DFT results

RbTbS2 (10-14)/Ta2O5 (100) interface by r²SCAN+rVV10 with HSE06 band edges (remark: 4f levels left out) → E_v(film) - E_v(substrate) 2.74 eV, E_c(film) - E_c(substrate) 1.17 eV
CoAu2AgIn2 [R3m] by r²SCAN+rVV10 → net magnetization 0.4 Bohr magnetons per atom
Y2Hf3Te2 [I4/mmm], compare: mixture by DFT (PBEsol) → GGA-PBEsol atomic volume 24.63 Å³ per atom, E_form at the PBEsol level -0.760 eV per atom
Bi2CoPdO6 [P21/c] by r²SCAN+U → electron DOS mass m_de 2.5 m0, conduction band effective density of states N_c at room temperature 1e+20 per cm³, gap to the next-higher conduction band in the same spin channel 0.00 eV, hole effective mass m_h* 2.5 m0, hole DOS effective mass 3.5 m0, N_V (300 K) 1.6e+20 per cm³
RuIn3 [P42/mnm], Ge on In's site, site 4c at 0 0.5 0 by r²SCAN with HSE06 band edges (remark: further charges may be stable) → (0/+) charge transition level above the VBM 0.56 eV, (0/+) charge transition level below the CBM 0.01 eV
CoNi [C2/m] by r2SCAN meta-GGA → absolute value of eQV_zz/h at the nickel nucleus 2.43 MHz, maximum nickel nuclear quadrupole resonance (NQR) frequency 1.35 MHz
Rb2HgTe [Fm-3m] by DFT (PBEsol) (remark: doubtful) → conduction-band effective mass 0.37 m0
BaIn2Te4 [I422] by r²SCAN+rVV10 → energy above the ground-state hull 12 meV per atom, cohesion energy 3.45 eV per atom, mass density 5.57 g/cc, spin-orbit-corrected formation energy per atom -0.943 eV per atom
SrTi4(PO4)6 [R-3] by r2SCAN meta-GGA → maximum phonon wavenumber 1236 cm^-1, highest long-wavelength LO phonon frequency ω_LO 1236 cm^-1, first moment of the normalized phonon density of states 499 cm^-1, θ_D (from mean phonon frequency) 957 K, width of the largest phonon bandgap 296 cm^-1, zero-point vibrational energy 92.7 meV per atom
Co2Al2Si [P-3m1] by DFT (PBEsol) → single-crystal elastic constant C33 313.2 GPa, single-crystal elastic constant C44 114.2 GPa, direction-averaged Drude plasma frequency 4.944 eV, Drude ħω_p (ab-plane component) 5.328 eV, Drude plasma frequency for light polarized along c 4.070 eV, ρ_0λ averaged over transport directions 9.803 10⁻¹⁶ Ω m²
Ba4InSbO8 [Cmmm], at 300 K by r2SCAN meta-GGA → κ_lat 3.5 W/(m K), isotope-pure lattice thermal conductivity (LTC) 3.5 W/(m K), lattice thermal conductivity at a crystallite size of 100 nm 2.5 W/(m K), phonon thermal diffusivity 1.6 mm²/s, volumetric heat capacity at constant volume 2.12 MJ/(m³ K), heat-capacity-weighted anharmonic linewidth (% of frequency) 2.6
La2RuAg [P4/mmm] by r2SCAN meta-GGA → unscreened intraband plasma energy 4.18 eV, smallest principal value of unscreened ħω_p 3.46 eV, lowest plasmon energy ħω_pl 10.99 eV, total solar absorptance of an opaque surface 42 %, fraction of daylight transmitted by a 10-nm-thick film 19 %, hyperbolic window width 0.00 eV
MgBr2 (0001)/LaNbO4 (22-1) stack by r²SCAN+rVV10 → work of separation per unit area 0.509 J/m², shortest interatomic distance across the interface 1.90 Å, interfacial dipole 0.564 eV
VRh4Ge2 [R-3m] by r2SCAN meta-GGA → Drude plasma energy ħΩ_p 2.10 eV, root-mean-square Fermi velocity 3.24 ×10⁵ m/s, interconnect figure of merit ρλ 38.2 ×10⁻¹⁶ Ω m², minimum unscreened plasma frequency 2.00 eV, highest plasma frequency ω_p in any direction 2.15 eV, ρλ along the most favorable axis 36.4 ×10⁻¹⁶ Ω m²
IrPt4Zn5 [P4/mmm] by r2SCAN meta-GGA → stiffness coefficient c11 326 GPa, stiffness coefficient c12 114 GPa, stiffness coefficient c13 183 GPa, stiffness coefficient c33 219 GPa, stiffness coefficient c44 91.6 GPa, stiffness coefficient c66 68.4 GPa
In2Ge2O7 [Fd-3m], (331) surface by r2SCAN meta-GGA (remark: may be polar) → E_surf 1.5 J/m²
K2HfOsO6 [Fm-3m] by HSE06 hybrid DFT → computed lowest direct bandgap 0.97 eV
NdCoSi3 [I4mm] by r2SCAN meta-GGA → average Bader volume of Nd 17.9 Å^3, average Bader volume of Co 14.8 Å^3, average Bader volume of Si 16.1 Å^3
VNi2Ga on AlGaN2(000-1) by r2SCAN meta-GGA → interfacial energy σ 1.85 J/m²
In3GaO6 [Ia-3], O 1s core level by HSE06 hybrid DFT → E_B referred to the valence-band maximum (VBM) 526.57 eV
Sc2ZrInN [P4/mmm] by MACE-MPA-0 (machine-learned potential) → ω_max(Γ) of the simulation cell 400.9 cm^-1
Ba2GeAs2 [P21/c] by HSE06 hybrid DFT → minimum direct CB1–CB2 splitting near the CBM (HSE06, up to 5 eV) 0.13 eV
MgScO(BO3) [Pnma], hole carriers by HSE06 with spin–orbit coupling → (PF/τ)_max (300 K) 11 ×10¹⁰ W/(m K² s), (PF/τ)_max (600 K) 16 ×10¹⁰ W/(m K² s), (PF/τ)_max (900 K) 17 ×10¹⁰ W/(m K² s)
Li3Ni5O10 [P-1] by r²SCAN+U → shear modulus G 55 GPa, Young's modulus E 141 GPa